Computed values

r²SCAN gives α-Na2PtO3 (C2/c) a cell volume (48 atoms) of 535.2 Å³.

r²SCAN+U predicts that monoclinic Rb2WCl2F4 (No. 12) has a cell volume (Z = 2) of 392.0 Å³.

PBE predicts that cubic PbHfO3 (Pm-3m) has a cell volume of 72.14 Å³ and a number of formula units Z of 1.

r²SCAN gives RaCd2P2 (P-3m1) a cell volume of 134.1 Å³ and a number of atoms in the cell of 5.

r²SCAN predicts that Ti2GaC MAX phase has a cell volume of 109.1 Å³ and a number of formula units Z of 2.

r²SCAN predicts that monoclinic copper germanide Cu5Ge4 (No. 5) has a cell volume (Z = 6) of 792.2 Å³.

r²SCAN gives cubic ordered RuGe0.5Si0.5 (No. 225) a cell volume (16 atoms) of 208.5 Å³.

PET-OMat-S (machine-learned potential) gives rhombohedral TaMo6 intermetallic (No. 166) a cell volume (hexagonal axes) of 337.9 Å³ and a number of formula units Z of 3.

r²SCAN+rVV10 predicts that KPt2S3 (R-3m) has a cell volume (hexagonal axes, 36 atoms) of 810.7 Å³.

r²SCAN gives orthorhombic silver cadmium aluminum selenide AgCd2AlSe4 (No. 42) a cell volume of 854.3 Å³ and a number of atoms in the cell of 32.

MACE-MPA-0 (machine-learned potential) predicts that orthorhombic hafnium zirconium titanium oxide Hf2ZrTiO8 (No. 25) has a cell volume of 244.1 Å³, a number of formula units Z of 1 and a volume per atom of 20.34 Å³.

MS-PBEl predicts that tetragonal Nb2MoRu4Ag intermetallic (No. 123) has a cell volume of 122.0 Å³ and a number of formula units Z of 1.

r²SCAN gives monoclinic CaMgPO4F (No. 15) a cell volume (32 atoms) of 363.8 Å³.

MACE-MPA-0 (machine-learned potential) gives orthorhombic barium ruthenium oxide Ba3RuO5 (No. 71) a cell volume of 310.5 Å³ and a number of formula units Z of 2.

r²SCAN gives monoclinic YAu8Al2 intermetallic (No. 12) a cell volume (22 atoms) of 401.4 Å³.

PBE gives cubic thallium tantalum chloride TlTaCl6 (No. 216) a cell volume of 1073 Å³ and a number of formula units Z of 4.